First-principles data

[r2SCAN with HSE06 band edges] theta-Al₂O₃, Be_Al center, site 4i at 0.09 0 0.3 (remark: further charges may be stable): trap level E_t − E_v (0/-) = 1.95 eV, trap depth E_c − E_t (0/-) = 4.61 eV